r2SCAN run on CuInSSe (Cc, no. 9) finished: conduction-band effective mass = 0.08 m0